DFT results

Crystal	Space group	Method	Remark	Result
Lu2Ni17	P63/mmc	r²SCAN	-	unit cell volume (Z = 2) 456.8 Å³; volume per atom 12.02 Å³
CoSi2Ta2	Immm	PBEsol	doubtful: it relaxed to a cell whose proportions differ from the given one's by over 8%	unit cell volume 137.2 Å³; number of atoms in the cell 10
CaHf2O6Sr	P4/mmm	PBEsol	-	unit cell volume 135.7 Å³; number of atoms in the cell 10; volume per atom 13.57 Å³
Ag6In6La	Immm	r²SCAN	-	unit cell volume 553.3 Å³; number of formula units Z 2
CaFe3O5	Cmcm	r2SCAN+U+rVV10	-	unit cell volume (36 atoms) 382.3 Å³
wurtzite beryllia	P63mc	LDA	-	unit cell volume (Z = 2) 26.53 Å³
MgPdSn2Sr	F222	PET-OMat-S (machine-learned potential)	-	unit cell volume (Z = 4) 510.3 Å³
barium metatantalate	P-31m	TPSS	-	unit cell volume (9 atoms) 143.6 Å³
Al2N3Ti	Cmmm	MACE-MPA-0 (machine-learned potential)	-	unit cell volume 215.1 Å³; number of formula units Z 4
gallium(III) phosphide	P63/mmc	PET-OMAD-S (machine-learned potential)	-	unit cell volume 66.93 Å³; number of formula units Z 2
CrMnTi	I4mm	optB86b-vdW	-	unit cell volume 74.25 Å³; number of formula units Z 2
calcium nitride	P-3m1	r2SCAN+D3(BJ)-ATM	-	unit cell volume 84.28 Å³; number of formula units Z 1; volume per atom 16.86 Å³